Computed values

α-titanium nitride bromide, N_i | r2SCAN+rVV10 with HSE06 band edges (remark: further charges may be stable) | ZPL position for hole capture by a center of charge -1: 1.01 eV | Franck–Condon shift for hole capture at charge -1: 0.79 eV | average phonon energy for hole capture in charge state -1: 60 meV | classical nonradiative hole-trapping barrier (defect charge -1 before capture): 0.02 eV
Bi2TeS2 (R3m, No. 160), v_Te | r2SCAN+rVV10 with HSE06 band edges (remark: further charges may be stable) | ZPL position for hole capture by a center of charge 0: 0.59 eV | Franck–Condon shift for hole capture at charge 0: 0.40 eV | average phonon energy for hole capture in charge state 0: 11 meV | lower limit of the Huang-Rhys parameter for hole capture at q = 0: 36.9 | classical nonradiative hole-trapping barrier (defect charge 0 before capture): 0.02 eV
MgS2O7 (P-1), O vacancy, site 2i at 0.22 0.52 0.86 | r2SCAN with HSE06 band edges (remark: From another starting structure this defect rearranged the whole cell, so a lower form exists, its energies are upper limits, and its levels may be wrong) | ZPL position for hole capture by a center of charge -1: 5.03 eV | Franck–Condon shift for hole capture at charge -1: 1.84 eV | average phonon energy for hole capture in charge state -1: 59 meV | lower limit of the Huang-Rhys parameter for hole capture at q = -1: 31.4 | classical nonradiative hole-trapping barrier (defect charge -1 before capture): 1.38 eV | emission maximum assuming radiative hole capture by a center of charge -1: 3.19 eV
wurtzite gallium(III) nitride, N_Ga | DD-RSH-CAM | no-phonon line energy for electron trapping by the defect in charge state +2: 2.46 eV | average phonon energy ⟨ħω⟩ for electron trapping at a defect of charge +2: 20 meV
cubic dysprosium(III) oxide, W_i | DD-RSH-CAM (remark: further charges may be stable) | no-phonon line energy for electron trapping by the defect in charge state +4: 4.00 eV | relaxation energy for electron capture in charge state +4: 1.21 eV | average phonon energy ⟨ħω⟩ for electron trapping at a defect of charge +4: 62 meV | lower limit of the Huang-Rhys parameter for electron capture at q = +4: 19.3 | classical NMP barrier (e⁻ capture, initial charge state +4): 1.62 eV | emission peak energy for radiative electron capture in charge state +4: 2.79 eV
palladium diselenide (PdSe2) (P21/c, No. 14), I_Se | r2SCAN+rVV10 with HSE06 band edges | no-phonon line energy for electron trapping by the defect in charge state +1: 0.57 eV | relaxation energy for electron capture in charge state +1: 0.20 eV | average phonon energy ⟨ħω⟩ for electron trapping at a defect of charge +1: 18 meV | lower limit of the Huang-Rhys parameter for electron capture at q = +1: 11.4 | classical NMP barrier (e⁻ capture, initial charge state +1): 0.17 eV | emission peak energy for radiative electron capture in charge state +1: 0.37 eV
columbite-type magnesium metaniobate, W_Nb | DD-RSH-CAM (remark: further charges may be stable) | ZPL position for hole capture by a center of charge 0: 4.36 eV | Franck–Condon shift for hole capture at charge 0: 1.27 eV | average phonon energy for hole capture in charge state 0: 88 meV | lower limit of the Huang-Rhys parameter for hole capture at q = 0: 14.4 | classical nonradiative hole-trapping barrier (defect charge 0 before capture): 1.89 eV | emission maximum assuming radiative hole capture by a center of charge 0: 3.10 eV
hexagonal perovskite Ba5Ta4O15, v_Ta, site 2d at 1/3 2/3 0.9 | r2SCAN with HSE06 band edges (remark: further charges may be stable) | no-phonon line energy for electron trapping by the defect in charge state 0: 3.09 eV
SrCa3Hf4O12 (Pm), Sr vacancy | r2SCAN with HSE06 band edges (remark: further charges may be stable) | no-phonon line energy for electron trapping by the defect in charge state -1: 4.71 eV | relaxation energy for electron capture in charge state -1: 1.29 eV | average phonon energy ⟨ħω⟩ for electron trapping at a defect of charge -1: 50 meV | lower limit of the Huang-Rhys parameter for electron capture at q = -1: 25.5 | classical NMP barrier (e⁻ capture, initial charge state -1): 2.28 eV | emission peak energy for radiative electron capture in charge state -1: 3.42 eV
BaLa2O4 (Pnma), N on O's site, site 4c at 0.29 0.25 0.82 | r2SCAN with HSE06 band edges | no-phonon line energy for electron trapping by the defect in charge state 0: 2.38 eV | relaxation energy for electron capture in charge state 0: 0.95 eV | average phonon energy ⟨ħω⟩ for electron trapping at a defect of charge 0: 43 meV | emission peak energy for radiative electron capture in charge state 0: 1.44 eV
Y2Mo4O15 (P21/c), interstitial Mo | r2SCAN with HSE06 band edges | no-phonon line energy for electron trapping by the defect in charge state +4: 3.11 eV | relaxation energy for electron capture in charge state +4: 0.65 eV | average phonon energy ⟨ħω⟩ for electron trapping at a defect of charge +4: 82 meV | lower limit of the Huang-Rhys parameter for electron capture at q = +4: 8.0 | classical NMP barrier (e⁻ capture, initial charge state +4): 2.31 eV | emission peak energy for radiative electron capture in charge state +4: 2.46 eV
TiGe2O6 (C2/c, No. 15), Ti_i | r2SCAN with HSE06 band edges (remark: further charges may be stable) | no-phonon line energy for electron trapping by the defect in charge state +4: 3.03 eV | relaxation energy for electron capture in charge state +4: 0.83 eV | average phonon energy ⟨ħω⟩ for electron trapping at a defect of charge +4: 66 meV | lower limit of the Huang-Rhys parameter for electron capture at q = +4: 12.7 | classical NMP barrier (e⁻ capture, initial charge state +4): 1.44 eV | emission peak energy for radiative electron capture in charge state +4: 2.19 eV